formula & space group & theory & result \\
\hline
monoclinic GeSi$_{2}$O$_{6}$ & C2/c & r²SCAN & mean Bader basin volume V$_{Bader}$ of Ge 7.7 Å^3; mean Bader basin volume V$_{Bader}$ of Si 2.7 Å^3; mean Bader basin volume V$_{Bader}$ of O 18.4 Å^3 \\
C12H14N4O8P2 & P-1 & r2SCAN+rVV10 & mean Bader basin volume V$_{Bader}$ of C 10.1 Å^3; mean Bader basin volume V$_{Bader}$ of H 3.8 Å^3; mean Bader basin volume V$_{Bader}$ of P 2.9 Å^3; mean Bader basin volume V$_{Bader}$ of O 17.5 Å^3; mean Bader basin volume V$_{Bader}$ of N 18.1 Å^3 \\
trigonal HfTiSbAs & P-3m1 & r²SCAN & mean Bader basin volume V$_{Bader}$ of Hf 14.8 Å^3; mean Bader basin volume V$_{Bader}$ of Ti 11.1 Å^3; mean Bader basin volume V$_{Bader}$ of Sb 30.6 Å^3; mean Bader basin volume V$_{Bader}$ of As 25.1 Å^3 \\
tetragonal Er$_{3}$Ga$_{2}$ & I4/mcm & r²SCAN & mean Bader basin volume V$_{Bader}$ of Er 18.9 Å^3; mean Bader basin volume V$_{Bader}$ of Ga 31.6 Å^3 \\
tetragonal SrPd$_{3}$As & P4/nmm & r²SCAN & mean Bader basin volume V$_{Bader}$ of Sr 17.8 Å^3; mean Bader basin volume V$_{Bader}$ of Pd 20.4 Å^3; mean Bader basin volume V$_{Bader}$ of As 18.8 Å^3 \\
monoclinic BaZrSiO$_{5}$ & C2/c & r²SCAN & mean Bader basin volume V$_{Bader}$ of Ba 23.5 Å^3; mean Bader basin volume V$_{Bader}$ of Zr 10.2 Å^3; mean Bader basin volume V$_{Bader}$ of Si 2.9 Å^3; mean Bader basin volume V$_{Bader}$ of O 15.7 Å^3 \\
ScRhPtCu & F-43m & r²SCAN & mean Bader basin volume V$_{Bader}$ of Sc 9.2 Å^3; mean Bader basin volume V$_{Bader}$ of Rh 17.9 Å^3; mean Bader basin volume V$_{Bader}$ of Pt 20.7 Å^3; mean Bader basin volume V$_{Bader}$ of Cu 11.7 Å^3 \\
monoclinic Ac$_{2}$Fe$_{2}$Ge$_{2}$N & C2/m & r²SCAN & mean Bader basin volume V$_{Bader}$ of Ac 25.2 Å^3; mean Bader basin volume V$_{Bader}$ of Fe 13.9 Å^3; mean Bader basin volume V$_{Bader}$ of Ge 26.4 Å^3; mean Bader basin volume V$_{Bader}$ of N 13.9 Å^3 \\
HfZrNi2Cu2In2 & P-4m2 & r²SCAN & mean Bader basin volume V$_{Bader}$ of Hf 13.9 Å^3; mean Bader basin volume V$_{Bader}$ of Zr 14.1 Å^3; mean Bader basin volume V$_{Bader}$ of Ni 15.8 Å^3; mean Bader basin volume V$_{Bader}$ of Cu 14.8 Å^3; mean Bader basin volume V$_{Bader}$ of In 18.0 Å^3 \\
orthorhombic HfZnGaAl & Pmmm & r²SCAN & mean Bader basin volume V$_{Bader}$ of Hf 15.3 Å^3; mean Bader basin volume V$_{Bader}$ of Zn 16.3 Å^3; mean Bader basin volume V$_{Bader}$ of Ga 18.8 Å^3; mean Bader basin volume V$_{Bader}$ of Al 14.3 Å^3 \\
monoclinic Zr$_{5}$N$_{6}$ & C2/m & r²SCAN & mean Bader basin volume V$_{Bader}$ of Zr 11.1 Å^3; mean Bader basin volume V$_{Bader}$ of N 14.4 Å^3 \\
tetragonal Ti$_{2}$Pd$_{9}$Ag & P4/mmm & r²SCAN & mean Bader basin volume V$_{Bader}$ of Ti 9.5 Å^3; mean Bader basin volume V$_{Bader}$ of Pd 16.2 Å^3; mean Bader basin volume V$_{Bader}$ of Ag 15.4 Å^3 \\